DFT results

Within r²SCAN shifted to the HSE06 gap, monoclinic CaAl2Si2O8 (space group P21) is found to have an onset of direct absorption at 1 per μm of 7.70 eV, a theoretical onset above band gap of 1.07 eV, an onset of direct absorption at 10 per μm of 8.24 eV, a direct absorption at 589 nm of 0.00 per μm and an efficiency of an ideal solar cell 0.5 μm thick by direct absorption of 0.0 %.

Within r²SCAN shifted to the HSE06 gap, trigonal Ac4O2Se3F2 (space group P-3m1) is found to have an onset of direct absorption at 1 per μm of 3.43 eV, a theoretical onset above band gap of 0.13 eV, an onset of direct absorption at 10 per μm of 4.32 eV, a direct absorption at 589 nm of 0.00 per μm and an efficiency of an ideal solar cell 0.5 μm thick by direct absorption of 1.5 %.

rhombohedral Mg2InNpO6 (space group R3) was studied in r²SCAN shifted to the HSE06 gap, where its onset of direct absorption at 1 per μm equals 3.11 eV, its theoretical onset above band gap equals 0.00 eV, its onset of direct absorption at 10 per μm equals 5.36 eV, its direct absorption at 589 nm equals 0.00 per μm and its efficiency of an ideal solar cell 0.5 μm thick by direct absorption equals 2.7 %.

Within r²SCAN+rVV10 shifted to the HSE06 gap, orthorhombic VF5 (space group Pnma) is found to have an onset of direct absorption at 1 per μm of 5.18 eV, a theoretical onset above band gap of 0.39 eV, an onset of direct absorption at 10 per μm of 5.27 eV, a direct absorption at 589 nm of 0.00 per μm and an efficiency of an ideal solar cell 0.5 μm thick by direct absorption of 0.0 %.